{"formula": "Pb3ZrTi2O9", "sg": "Pmm2, no. 25", "case": "titanium vacancy (V(Ti)), optimal growth conditions for forming the defect", "xc": "r2SCAN with HSE06 band edges", "defect formation energy at the valence band maximum (q = +1) [eV]": 4.30, "defect formation energy at the valence band maximum (q = 0) [eV]": 4.40, "defect formation energy at the valence band maximum (q = -1) [eV]": 5.16, "defect formation energy at the valence band maximum (q = -2) [eV]": 6.01, "defect formation energy at the valence band maximum (q = -4) [eV]": 6.86}
{"formula": "Dy3CuGeSe7", "sg": "P63, no. 173", "case": "selenium vacancy (V(Se)), Wyckoff position 6c at (0.09, 0.57, 0.75), growth conditions giving the defect its lowest formation energy", "xc": "r2SCAN with HSE06 band edges", "remark": "further charges may be stable", "defect formation energy at the valence band maximum (q = +2) [eV]": 0.23, "defect formation energy at the valence band maximum (q = +1) [eV]": 1.03, "defect formation energy at the valence band maximum (q = 0) [eV]": 1.31}